Task: estimate the PBEsol+D3 result for Cd7STe6 (I-4m2) (remark: doubtful: it includes the strain energy of another functional's geometry).
Answer: ΔHf -0.32 eV atom⁻¹

Task: estimate the vdW-DF3-opt2 result for AlGaSSe2 (Cc) (remark: doubtful: it includes the strain energy of another functional's geometry).
Answer: ΔHf -0.76 eV atom⁻¹

Task: estimate the r2SCAN meta-GGA result for LiLa3MgO6 (R-3c).
Answer: ΔHf -3.28 eV atom⁻¹

Task: estimate the r2SCAN meta-GGA result for SrTcO3 (Pnma).
Answer: ΔHf -2.43 eV atom⁻¹

Task: estimate the r2SCAN meta-GGA result for MnFeZnN (R3m).
Answer: ΔHf -0.16 eV atom⁻¹

Q: What does HSE06 hybrid DFT give for Sr5Si2N6 (C2/c)?
A: The ΔHf is -1.03 eV atom⁻¹.

Task: estimate the PET-OMat-S (machine-learned potential) result for SrPdAg (P-6m2).
Answer: ΔHf -0.41 eV atom⁻¹

Task: estimate the DFT (PBEsol) result for SrPbHgO2ICl (Cm).
Answer: ΔHf -1.49 eV atom⁻¹

Q: What does r2SCAN meta-GGA give for MnAu2 (Pnma)?
A: The ΔHf is -0.25 eV atom⁻¹.

Q: What does r2SCAN meta-GGA give for NiAs (Cmcm)?
A: The ΔHf is -0.18 eV atom⁻¹.
When NiAs (hexagonal, P63/mmc) is measured, the formation enthalpy is -72 kJ/mol (298 K).

Task: estimate the DFT (PBEsol) result for Ba4PBiO (I4mm).
Answer: ΔHf -1.51 eV atom⁻¹

Task: estimate the r2SCAN+rVV10 result for BaCdBiF (P4/nmm).
Answer: ΔHf -1.96 eV atom⁻¹